Simulation summary

Cr2Li2N8OSr6 (space group P-1, #2), positive charge carriers (holes) by r²SCAN with spin–orbit coupling => thermoelectric power at 300 K and a carrier density of 1e+18 cm⁻³ 706 μV/K, thermoelectric power at 300 K and a carrier density of 1e+19 cm⁻³ 508 μV/K, thermoelectric power at 300 K and a carrier density of 1e+20 cm⁻³ 312 μV/K, thermoelectric power at 300 K and a carrier density of 1e+21 cm⁻³ 127 μV/K
S2Te (space group C2, #5), conduction electrons by HSE06 with spin–orbit coupling => thermoelectric power at 300 K and a carrier density of 1e+18 cm⁻³ -511 μV/K, thermoelectric power at 300 K and a carrier density of 1e+19 cm⁻³ -317 μV/K, thermoelectric power at 300 K and a carrier density of 1e+20 cm⁻³ -147 μV/K, thermoelectric power at 300 K and a carrier density of 1e+21 cm⁻³ -55 μV/K
Sc2Rh5SiB2 (space group P4/mbm), holes by r²SCAN with spin–orbit coupling (remark: The undoped crystal's own electrons and holes change the coefficient by 10 μV/K or more up to 10²¹ per cm³ at 300 K, up to 10²¹ at 600 K and up to 10²¹ at 900 K, and the second set's often at heavier doping and lower temperature too. Those values, of which some even have their sign reversed, hang on the overlap, and on giving electrons and holes the same relaxation time. r2SCAN can close a real gap. HSE06 gives these bands no gap) => thermoelectric power at 300 K and a carrier density of 1e+18 cm⁻³ -11 μV/K, thermoelectric power at 300 K and a carrier density of 1e+19 cm⁻³ -11 μV/K, thermoelectric power at 300 K and a carrier density of 1e+20 cm⁻³ -11 μV/K, thermoelectric power at 300 K and a carrier density of 1e+21 cm⁻³ -16 μV/K
Ag2GeO6Te (space group R3, #146), positive charge carriers (holes) by HSE06 with spin–orbit coupling => thermoelectric power at 300 K and a carrier density of 1e+18 cm⁻³ 739 μV/K, thermoelectric power at 300 K and a carrier density of 1e+19 cm⁻³ 541 μV/K, thermoelectric power at 300 K and a carrier density of 1e+20 cm⁻³ 343 μV/K, thermoelectric power at 300 K and a carrier density of 1e+21 cm⁻³ 153 μV/K
BiInLa2O7 (space group Imma, #74), positive charge carriers (holes) by HSE06 with spin–orbit coupling => thermoelectric power at 300 K and a carrier density of 1e+18 cm⁻³ 543 μV/K, thermoelectric power at 300 K and a carrier density of 1e+19 cm⁻³ 347 μV/K, thermoelectric power at 300 K and a carrier density of 1e+20 cm⁻³ 165 μV/K, thermoelectric power at 300 K and a carrier density of 1e+21 cm⁻³ 54 μV/K
La2Mo2O9 (space group P1), electrons by HSE06 with spin–orbit coupling (remark: The electrons are so heavy that they may hop rather than move in bands, which the calculation assumes) => thermoelectric power at 300 K and a carrier density of 1e+18 cm⁻³ -696 μV/K, thermoelectric power at 300 K and a carrier density of 1e+19 cm⁻³ -498 μV/K, thermoelectric power at 300 K and a carrier density of 1e+20 cm⁻³ -300 μV/K, thermoelectric power at 300 K and a carrier density of 1e+21 cm⁻³ -99 μV/K
zircon-type HoO4V, conduction electrons by r²SCAN with spin–orbit coupling => thermoelectric power at 300 K and a carrier density of 1e+18 cm⁻³ -516 μV/K, thermoelectric power at 300 K and a carrier density of 1e+19 cm⁻³ -320 μV/K, thermoelectric power at 300 K and a carrier density of 1e+20 cm⁻³ -141 μV/K, thermoelectric power at 300 K and a carrier density of 1e+21 cm⁻³ -38 μV/K
HoP5 (space group P2_1/m, #11), conduction electrons by r²SCAN with spin–orbit coupling (remark: The undoped crystal's own electrons and holes change the coefficient by 10 μV/K or more up to 10¹⁹ per cm³ at 600 K and up to 10¹⁹ at 900 K, and the second set's often at heavier doping and lower temperature too. Those values hang on the gap, and on giving electrons and holes the same relaxation time. r2SCAN usually makes a gap too narrow. In the DFT code and without spin-orbit coupling, HSE06 gives these bands a gap of 0.67 eV) => thermoelectric power at 300 K and a carrier density of 1e+18 cm⁻³ -434 μV/K, thermoelectric power at 300 K and a carrier density of 1e+19 cm⁻³ -240 μV/K, thermoelectric power at 300 K and a carrier density of 1e+20 cm⁻³ -76 μV/K
CuLaSe3Sn (space group P2_1/m, #11), conduction electrons by r²SCAN with spin–orbit coupling (remark: The undoped crystal's own electrons and holes change the coefficient by 10 μV/K or more up to 10¹⁸ per cm³ at 900 K, and the second set's often at heavier doping and lower temperature too. Those values hang on the gap, and on giving electrons and holes the same relaxation time. r2SCAN usually makes a gap too narrow) => thermoelectric power at 300 K and a carrier density of 1e+18 cm⁻³ -497 μV/K, thermoelectric power at 300 K and a carrier density of 1e+19 cm⁻³ -300 μV/K, thermoelectric power at 300 K and a carrier density of 1e+20 cm⁻³ -123 μV/K, thermoelectric power at 300 K and a carrier density of 1e+21 cm⁻³ -31 μV/K
As2La (space group P2_1/c, #14), conduction electrons by r²SCAN with spin–orbit coupling (remark: The undoped crystal's own electrons and holes change the coefficient by 10 μV/K or more up to 10¹⁸ per cm³ at 300 K, up to 10¹⁹ at 600 K and up to 10²⁰ at 900 K, and the second set's often at heavier doping and lower temperature too. Those values hang on the gap, and on giving electrons and holes the same relaxation time. r2SCAN usually makes a gap too narrow. HSE06 gives these bands a gap of 0.37 eV) => thermoelectric power at 300 K and a carrier density of 1e+18 cm⁻³ -465 μV/K, thermoelectric power at 300 K and a carrier density of 1e+19 cm⁻³ -282 μV/K, thermoelectric power at 300 K and a carrier density of 1e+20 cm⁻³ -113 μV/K, thermoelectric power at 300 K and a carrier density of 1e+21 cm⁻³ -28 μV/K
BaO6SrZr2 (space group Cmmm, #65), positive charge carriers (holes) by r²SCAN with spin–orbit coupling => thermoelectric power at 300 K and a carrier density of 1e+18 cm⁻³ 673 μV/K, thermoelectric power at 300 K and a carrier density of 1e+19 cm⁻³ 476 μV/K, thermoelectric power at 300 K and a carrier density of 1e+20 cm⁻³ 290 μV/K, thermoelectric power at 300 K and a carrier density of 1e+21 cm⁻³ 141 μV/K
LaN2OTa (space group Fmmm, #69), conduction electrons by r²SCAN with spin–orbit coupling (remark: The undoped crystal's own electrons and holes change the coefficient by 10 μV/K or more up to 10¹⁸ per cm³ at 900 K, and the second set's often at heavier doping and lower temperature too. Those values hang on the gap, and on giving electrons and holes the same relaxation time. r2SCAN usually makes a gap too narrow. HSE06 gives these bands a gap of 1.60 eV) => thermoelectric power at 300 K and a carrier density of 1e+18 cm⁻³ -529 μV/K, thermoelectric power at 300 K and a carrier density of 1e+19 cm⁻³ -336 μV/K, thermoelectric power at 300 K and a carrier density of 1e+20 cm⁻³ -163 μV/K, thermoelectric power at 300 K and a carrier density of 1e+21 cm⁻³ -39 μV/K